BLYP predicts that In₃P₂Sb (Imm2) has a unit cell volume of 379.7 Å³ and a number of atoms in the cell of 12.